Calculated properties

Hf1 Mo1 O6 Zn1 (space group #30) by DFT-r2SCAN → computed band gap 2.2 eV
Cd2 Cu2 P1 Sb1 (space group #160) by N12-SX → computed band gap 0.0 eV
Lu1 N1 Sc2 (space group #194) by DFT-r2SCAN → computed band gap 0.0 eV
In3 Ir2 Mg3 Rh1 (space group #189) by DFT-r2SCAN → computed band gap 0.0 eV
Au1 Cu3 Zn4 (space group #123), using the Pt3AuZn4 cell parameters by WC → computed band gap 0.0 eV
N5 Sb3 (space group #15) by DFT-HSE06 → computed band gap 1.1 eV
aluminium niobate (space group #216), under 2 GPa pressure by DFT-HSE06 → computed band gap 6.6 eV
La6 O12 Te1 (space group #148) by DFT-HSE06 → computed band gap 4.6 eV